Computed values

Task: estimate the PET-MAD-S 1.6 (machine-learned potential) result for Ru2NbTi (space group Fm-3m).
Answer: unit cell volume (Z = 4) 245.7 Å³

Q: What does DFT-r2SCAN give for Ni4Zr3Ge4 (space group Immm)?
A: The unit cell volume (Z = 2) is 329.4 Å³.